Simulation summary

With r²SCAN+rVV10, we obtain for N2O4 (space group P21/c) a ΔE(VB1–VB2) of 0.15 eV. Calculations on LaPdSn₄ (space group Cmcm) with r2SCAN meta-GGA yield a Sn 5s orbital occupancy per atom of 1.5, a normalized first moment of the occupied Sn 5s projected density of states about E_F of -7.15 eV, a Sn 5p orbital occupancy per atom of 2.5 and a normalized first moment of the occupied Sn 5p projected density of states about E_F of -2.88 eV. With r²SCAN+U, we obtain for SrNi₄O₈ (space group R-3m) a lowest optical phonon frequency at Γ of 93 cm-1. With r2SCAN meta-GGA, we obtain for Na₂Li₂CeO₄ (space group C2/m) a volume of 13.3 Å³ per atom. With rev-vdW-DF2, we obtain for 4H-SnS₂ a median photon energy of the optical transitions of 4.825 eV. With r2SCAN meta-GGA, we obtain for amorphous 46.3Al₂O₃-37.4SiO₂-16.3Y₂O₃ (mol%) (remark: a learned potential made the glass) an ε_s of 8.542. Calculations on MgHfPt₂ (space group P4/mmm) with r2SCAN meta-GGA yield a principal component of the electric field gradient at the magnesium site of -0.30 ×10²¹ V/m², an EFG asymmetry parameter η at the Mg site of 0.00, a magnitude of e²qQ/h at the Mg site of 1.45 MHz, a highest NQR transition frequency for Mg of 0.436 MHz and an EFG asymmetry parameter η at the Hf site of 0.00. Calculations on Sc₄CoIr₂ (space group R-3m) with r2SCAN meta-GGA yield a Fermi-level DOS projected onto Sc 3d orbitals (per eV per Sc atom) of 0.52, a Fermi-level DOS projected onto Co 3d orbitals (per eV per Co atom) of 0.44 and a Fermi-level DOS projected onto Ir 5d orbitals (per eV per Ir atom) of 0.13. With r²SCAN+rVV10, we obtain for Ni(O₂)₂F₂ (space group Pca2₁) a hydrostatic pressure coefficient of the energy gap of -31.1 meV/GPa, a calculated dE_g/d ln V of 0.44 eV, a calculated direct band gap deformation potential ∂E_g,dir/∂ln V of 0.54 eV, a log-log slope of magnetic moment versus volume of 0.16 and a hydrostatic bulk modulus of 14.0 GPa. Calculations on BaThWN₄ (space group P2₁/m) with HSE06 hybrid DFT yield a calculated bandgap energy of 3.37 eV. Calculations on LiNiBe₄ (space group F-43m) with r2SCAN meta-GGA yield a shear modulus of elasticity of 86 GPa and a modulus of elasticity of 207 GPa. With r²SCAN with HSE06 band edges, we obtain for a titanium-on-strontium antisite defect (Ti_Sr) in SrTiO₃ (space group Imma) (remark: further charges may be stable; By its imaginary polar vibration the perfect crystal would distort at 0 K, and these numbers are for the undistorted form) a ZPL for capture of a valence-band hole (initial charge state +1) of 2.59 eV, a relaxation energy for hole capture in charge state +1 of 0.80 eV, an average phonon energy ⟨ħω⟩ for hole trapping at a defect of charge +1 of 66 meV, a Huang–Rhys factor (lower bound) for hole capture in the +1 charge state of 12.2, a classical energy barrier for hole capture by multiphonon emission at charge +1 of 1.00 eV and a PL peak position for radiative hole capture by the +1 charge state of 1.79 eV. Calculations on Mo₃Fe₈Ru (space group P3m1) with r2SCAN meta-GGA yield a maximum ρλ over the transport axes of 20.5 ×10⁻¹⁶ Ω m² and a transport spin polarisation of 15 %. Calculations on the interface between Ru and GaAs (110) with r2SCAN meta-GGA yield an energy per unit interface area of 1.38 J m-2. Calculations on Cs₆AgAuO₂ (space group P-6m2) with GGA-PBEsol yield an E_f of -0.68 eV atom⁻¹. With HSE06 + SOC, we obtain for Ge/Cd0.4375Mg0.5625S0.9375Se0.0625 on Ge(110) a hole barrier from Ge into Cd₀.₄₃₇₅Mg₀.₅₆₂₅S₀.₉₃₇₅Se₀.₀₆₂₅ of 2.404 eV, a calculated band gap of Ge of 0.716 eV and a calculated band gap of Cd₀.₄₃₇₅Mg₀.₅₆₂₅S₀.₉₃₇₅Se₀.₀₆₂₅ of 3.115 eV.